{"formula": "Co2Pd5Cu21", "sg": "P4/mmm", "xc": "PBE", "remark": "another spin order may be lower", "total spin moment [μB per formula unit]": 2.74}
{"formula": "MnMo2Al3", "sg": "No. 65", "xc": "MS1", "remark": "not the ground state", "magnetic moment per formula unit [μB]": 0.00}
{"formula": "WRhCoCu", "sg": "No. 216", "xc": "r2SCAN", "remark": "doubtful; another spin order may be lower", "net moment [μB/formula unit]": 1.17}
{"formula": "Al12Mo12O35N", "sg": "Cm", "xc": "r2SCAN+U", "remark": "the magnetic order is undecided", "total magnetic moment per formula unit [μB]": 1.00}
{"formula": "pyrite-type NiS2", "sg": "Pa-3", "xc": "vdW-DF2", "remark": "in its own antiferromagnetic order", "magnetic moment [μB/formula unit]": 0.00}
{"formula": "Zn2GaV3O11", "sg": "No. 2", "xc": "r2SCAN", "magnetic moment per formula unit [μB]": 0.00}
{"formula": "PtTe", "sg": "P63/mmc", "xc": "PBEsol", "total spin moment per formula unit [μB]": 0.00}
{"formula": "CaPd2I6", "sg": "No. 12", "xc": "r2SCAN+rVV10", "total magnetization per formula unit [μB]": 0.00}
{"formula": "NiNbTe2", "sg": "Pmna", "xc": "r2SCAN+rVV10", "total spin moment [μB/formula unit]": 0.00}
{"formula": "BaCaP6", "sg": "No. 1", "xc": "r2SCAN", "total spin moment [μB per formula unit]": 0.00}
{"formula": "CaPtSi", "sg": "No. 198", "xc": "r2SCAN", "magnetic moment [μB/formula unit]": 0.00}
{"formula": "MnNi7", "sg": "Fm-3m", "xc": "PBEsol+SOC", "total magnetic moment [μB/formula unit]": 7.66}
{"formula": "HfMoSe4", "sg": "No. 115", "xc": "PW91", "remark": "another spin order may be lower", "net magnetic moment [μB/formula unit]": 1.96}
{"formula": "Ni12HgAl3", "sg": "P4/mmm", "xc": "r2SCAN", "remark": "another spin order may be lower", "magnetic moment [μB per formula unit]": 4.08}
{"formula": "La2SiO4", "sg": "No. 7", "xc": "r2SCAN", "total magnetic moment [μB per formula unit]": 0.00}
{"formula": "CdB6O10", "sg": "No. 198", "xc": "r2SCAN", "total magnetic moment per formula unit [μB]": 0.00}
{"formula": "CuInSiTe4", "sg": "I-4", "xc": "r2SCAN", "total spin moment per formula unit [μB]": 0.00}
{"formula": "Na5AgAl2F12", "sg": "No. 146", "xc": "r2SCAN", "net magnetic moment [μB/formula unit]": 0.00}
{"formula": "BaLaMgTaN4", "sg": "P21/c", "xc": "r2SCAN", "magnetic moment per formula unit [μB]": 0.00}
{"formula": "olivine LiNiAsO4", "xc": "PBE+U", "total spin moment per formula unit [μB]": 0.00}
{"formula": "V2Re", "sg": "I4/mmm", "xc": "r2SCAN", "net moment [μB/formula unit]": 0.00}
{"formula": "Ba3Cu3Sc4O12", "sg": "No. 140", "xc": "r2SCAN+U", "total magnetic moment [μB per formula unit]": 3.00}
{"formula": "Sc2O3", "sg": "No. 167", "xc": "r2SCAN+D4", "net moment per formula unit [μB]": 0.00}
{"formula": "TiSi3C3Sn", "sg": "No. 156", "xc": "PBE", "total spin moment per formula unit [μB]": 0.12}